Simulation summary

compound & space group & method & result \\
\hline
La2Rh4InGa3 & P-4m2 & r2SCAN meta-GGA & ρλ along the worst axis 32.7 ×10⁻¹⁶ Ω m² \\
Ti₂PdIn & P2₁/m & r2SCAN meta-GGA & ρλ along the worst axis 39.3 ×10⁻¹⁶ Ω m² \\
Y₂Ti₄In₃C₃ & C2/c & r2SCAN meta-GGA & ρλ along the worst axis 99.9 ×10⁻¹⁶ Ω m² \\
Y₆Ge₂SbS₃ & C2/m & r2SCAN meta-GGA & ρλ along the worst axis 48.3 ×10⁻¹⁶ Ω m² \\
ScNb2Fe9 & R-3m & r2SCAN meta-GGA & ρλ along the worst axis 28.9 ×10⁻¹⁶ Ω m²; spin polarisation of the current 21 % \\
LiYb₃Cd₂ & P3̄m1 & r2SCAN meta-GGA & ρλ along the worst axis 16.2 ×10⁻¹⁶ Ω m² \\
Mg₆Pt₅Cu & P2/m & r2SCAN meta-GGA & ρλ along the worst axis 18.4 ×10⁻¹⁶ Ω m² \\
La₈Au₂Al & Imm2 & r2SCAN meta-GGA & ρλ along the worst axis 35.8 ×10⁻¹⁶ Ω m² \\
Rh₄Ir₄Pt₅ & I4/m & r2SCAN meta-GGA & ρλ along the worst axis 7.25 ×10⁻¹⁶ Ω m² \\
LaNi₂PN & Cmcm & r2SCAN meta-GGA & ρλ along the worst axis 18.6 ×10⁻¹⁶ Ω m² \\
Rh₂ZnIn & P4/mmm & r2SCAN meta-GGA & ρλ along the worst axis 12.9 ×10⁻¹⁶ Ω m² \\
MgZrMo & P4/nmm & r2SCAN meta-GGA & ρλ along the worst axis 37.8 ×10⁻¹⁶ Ω m² \\